Computed values

Q: What does r2SCAN+rVV10 give for a self-trapped hole polaron in trigonal tellurium (remark: no self-trapped carrier was found)?
A: The self-trapping energy is 0.00 eV.

Q: What does r2SCAN+rVV10 give for BaMo6Te6 (P-6, #174)?
A: The density of states at the Fermi level is 0.15 per eV per atom.

Q: What does HSE06 hybrid DFT give for NaCl-type cadmium monosulfide (-4.5% biaxial strain in (110), no Poisson relaxation)?
A: The computed bandgap energy is 1.00 eV.
As measured, unstrained CdS (P63mc) has a band gap of 2.4 eV (bulk).

Task: estimate the HSE06+SOC result for Ba3Ga2Sb4 (C2/m).
Answer: σ/τ (undoped, best-conducting axis, 300 K) 44 ×10¹⁸ per Ω m s, σ/τ (undoped, best-conducting axis, 600 K) 49 ×10¹⁸ per Ω m s, σ/τ (undoped, best-conducting axis, 900 K) 56 ×10¹⁸ per Ω m s, second-largest principal value of intrinsic σ/τ at 300 K 25 ×10¹⁸ per Ω m s, second-largest principal value of intrinsic σ/τ at 600 K 26 ×10¹⁸ per Ω m s and second-largest principal value of intrinsic σ/τ at 900 K 27 ×10¹⁸ per Ω m s